Task: estimate the PBEsol result for SnHfO4 (Pnc2).
Answer: E_mix (ref. SnO2 and HfO2, both Pbcn) 14.47 meV/atom